Calculated properties

DFT-r2SCAN gives CuPt$_2$Nb (P4/mmm) an asymmetry parameter of the electric field gradient at Nb of 0.00, a principal EFG component V$_{zz}$ at the Cu site of 0.59 ×10²¹ V/m² and an asymmetry parameter of the electric field gradient at Cu of 0.00. DFT-r2SCAN predicts that Pt$_4$BaB (P6/mmm) has an asymmetry parameter of the electric field gradient at B of 0.00. DFT-r2SCAN gives Nb2FeCoIr2Zn2 (P-4m2) an asymmetry parameter of the electric field gradient at Co of 0.43, a principal EFG component V$_{zz}$ at the Zn site of 0.25 ×10²¹ V/m² and an asymmetry parameter of the electric field gradient at Zn of 0.15. DFT-r2SCAN gives InZrY$_2$O (P4/mmm) an asymmetry parameter of the electric field gradient at In of 0.00, an abs(C$_Q$) for In of 66.5 MHz, a maximum indium nuclear quadrupole resonance (NQR) frequency of 11.1 MHz, a principal EFG component V$_{zz}$ at the O site of -2.06 ×10²¹ V/m², an asymmetry parameter of the electric field gradient at O of 0.00 and an abs(C$_Q$) for O of 1.28 MHz. DFT-r2SCAN predicts that Pa$_4$TlLi$_3$S$_{12}$ (Im$\bar{3}$) has an asymmetry parameter of the electric field gradient at Pa of 0.00, a principal EFG component V$_{zz}$ at the S site of 0.62 ×10²¹ V/m², an asymmetry parameter of the electric field gradient at S of 0.22, an abs(C$_Q$) for S of 1.04 MHz and a maximum sulfur nuclear quadrupole resonance (NQR) frequency of 0.522 MHz. r2SCAN+U gives MnK$_2$Cl$_6$ (Fm$\bar{3}$m) an asymmetry parameter of the electric field gradient at Cl of 0.00, an abs(C$_Q$) for Cl of 37.9 MHz and a maximum chlorine nuclear quadrupole resonance (NQR) frequency of 18.9 MHz. DFT-r2SCAN predicts that OsU$_2$C$_2$ (I4/mmm) has an asymmetry parameter of the electric field gradient at C of 0.00. DFT-r2SCAN gives Cd$_3$KCs$_4$F$_{12}$ (Im$\bar{3}$m) an asymmetry parameter of the electric field gradient at Cd of 0.00. r2SCAN+rVV10 predicts that Ba2Pt (P-3m1) has an asymmetry parameter of the electric field gradient at Ba of 0.00. r2SCAN+rVV10 predicts that spinel Sc$_2$ZnTe$_4$ has an asymmetry parameter of the electric field gradient at Te of 0.00. DFT-r2SCAN predicts that CuCa$_2$Sr (P4/mmm) has an asymmetry parameter of the electric field gradient at Cu of 0.00. DFT-r2SCAN gives IrNiCo$_2$ (I$\bar{4}$m2) an asymmetry parameter of the electric field gradient at Ni of 0.00. DFT-r2SCAN predicts that AgAu4Zn8 (Pmm2) has an asymmetry parameter of the electric field gradient at Ag of 0.96. DFT-r2SCAN gives HfZr2NiIr2Al3 (Amm2) an asymmetry parameter of the electric field gradient at Hf of 0.12, a principal EFG component V$_{zz}$ at the Zr site of 6.60 ×10²¹ V/m² and an asymmetry parameter of the electric field gradient at Zr of 0.29. DFT-r2SCAN gives AuCuHf (I4mm) an asymmetry parameter of the electric field gradient at Hf of 0.00, a principal EFG component V$_{zz}$ at the Cu site of 1.41 ×10²¹ V/m² and an asymmetry parameter of the electric field gradient at Cu of 0.00. DFT-r2SCAN predicts that AgAu8Zn6 (R-3) has an asymmetry parameter of the electric field gradient at Ag of 0.00, a principal EFG component V$_{zz}$ at the Zn site of 4.05 ×10²¹ V/m², an asymmetry parameter of the electric field gradient at Zn of 0.23, an abs(C$_Q$) for Zn of 12.0 MHz and a maximum zinc nuclear quadrupole resonance (NQR) frequency of 3.55 MHz. DFT-r2SCAN predicts that VAlO$_4$ (I$\bar{4}$) has an asymmetry parameter of the electric field gradient at O of 0.08, an abs(C$_Q$) for O of 2.61 MHz and a maximum oxygen nuclear quadrupole resonance (NQR) frequency of 0.782 MHz.